First-principles data

At the HSE06 hybrid DFT level, Rb2CoO3 [Cmcm] shows a total magnetization per formula unit of 0.00 μB. According to HLE17, ZrNbV<sub>2</sub>N<sub>4</sub> [P4/mmm, tetragonal] (remark: another spin order may be lower) has a magnetic moment of 4.92 μB per formula unit. At the r2SCAN meta-GGA level, LiMgSbO<sub>4</sub> [Imma, orthorhombic] shows a total spin moment per formula unit of 0.00 μB. According to HSE06 hybrid DFT, EuTcO<sub>3</sub> [Pnma, orthorhombic] has a total spin moment per formula unit of 0.00 μB. According to r2SCAN+rVV10, Cd<sub>14</sub>TiTe<sub>16</sub> [P-42m, tetragonal] has a total magnetic moment of 0.00 μB per formula unit. According to r2SCAN+rVV10, TlInUS<sub>3</sub> [Cmcm, orthorhombic] (remark: the magnetic order is undecided) has a total spin moment of 0.00 μB per formula unit. According to r2SCAN+rVV10, Rb3SmSb2 [Ibam] (remark: 4f moments left out) has a total spin moment of 0.00 μB/formula unit. According to r2SCAN meta-GGA, Cs<sub>18</sub>Ti<sub>4</sub>O<sub>17</sub> [P-1, triclinic] has a total spin moment per formula unit of 0.00 μB. According to DFT-LDA, Ag<sub>3</sub>Rh [P-6m2, hexagonal] (remark: doubtful) has a magnetic moment of 0.32 μB/formula unit. At the HSE06 hybrid DFT level, Ru<sub>7</sub>Al<sub>2</sub> [P-3m1, trigonal] (remark: another spin order may be lower) shows a total magnetization per formula unit of 2.70 μB. According to DFT (PBE), Al<sub>3</sub>VO<sub>6</sub> [R32, rhombohedral] has a magnetic moment of 2.0 μB/formula unit. According to DFT (PBEsol), RhNi2 [P-3m1] (remark: another spin order may be lower) has a total spin moment per formula unit of 1.89 μB. According to r2SCAN meta-GGA, Ba<sub>3</sub>Sn<sub>2</sub>S [Cmmm, orthorhombic] has a magnetic moment per formula unit of 0.00 μB. At the r2SCAN+rVV10 level, LiCoMoCl<sub>6</sub> [P312, trigonal] shows a net moment of 0.00 μB/formula unit. According to r2SCAN meta-GGA, Pd<sub>19</sub>Tl<sub>5</sub> [Pmmm, orthorhombic] has a net magnetic moment of 0.00 μB per formula unit. According to HSE06 hybrid DFT, Heusler NbCo<sub>2</sub>Al has a total magnetic moment per formula unit of 2.07 μB. At the DFT (PBE) level, YNi4Ge2 [P42/mnm] shows a total magnetic moment of 0.00 μB per formula unit. According to r2SCAN+U, BaNi<sub>2</sub>HfO<sub>6</sub> [Pmna, orthorhombic] has a magnetic moment per formula unit of 0.00 μB. According to r2SCAN meta-GGA, Li<sub>3</sub>Mg<sub>2</sub>OsO<sub>6</sub> [Fddd, orthorhombic] has a total magnetic moment of 0.00 μB per formula unit. At the HSE06 hybrid DFT level, AgInSeS [I212121] shows a net magnetic moment of 0.00 μB/formula unit. According to MS0, Mn2Ag5Ga [P2/m] has a magnetic moment of 0.00 μB/formula unit. According to LAK, Co<sub>3</sub>Al [P-6m2, hexagonal] (remark: another spin order may be lower) has a magnetic moment of 5.24 μB per formula unit. At the optPBE-vdW level, BaSr<sub>2</sub>Fe<sub>2</sub>Si<sub>4</sub>O<sub>14</sub> [C2, monoclinic] (remark: another spin order may be lower) shows a net moment per formula unit of 8.00 μB. According to r2SCAN+U, Li<sub>6</sub>FeO<sub>6</sub> [R-3, rhombohedral] has a net moment of 4.00 μB/formula unit. According to SCAN, FeCo<sub>2</sub>Ni [P2/m, monoclinic] (remark: another spin order may be lower) has a magnetic moment of 6.98 μB per formula unit. According to r2SCAN meta-GGA, Sc2NiP [P21/m] has a magnetic moment of 0.00 μB/formula unit. According to r2SCAN meta-GGA, HfZr2B2C2 [R-3m] has a total magnetization per formula unit of 0.00 μB. At the r2SCAN+rVV10 level, BeGeW<sub>2</sub>Te<sub>6</sub> [P1, triclinic] shows a magnetic moment per formula unit of 0.00 μB. According to r2SCAN meta-GGA, AgZn<sub>2</sub>GaSe<sub>4</sub> [I-42m, tetragonal] has a magnetic moment per formula unit of 0.00 μB. At the r2SCAN meta-GGA level, MgNi<sub>2</sub>O<sub>3</sub> [Immm, orthorhombic] (remark: other calculations of this phase find no net moment) shows a magnetic moment of 4.00 μB per formula unit. At the r2SCAN meta-GGA level, Fe<sub>3</sub>ZnC [R-3m, rhombohedral] shows a total magnetic moment per formula unit of 0.00 μB. According to r2SCAN meta-GGA, Cr<sub>2</sub>Ti<sub>2</sub>CN<sub>3</sub> [R-3m, rhombohedral] has a total magnetic moment per formula unit of 0.00 μB.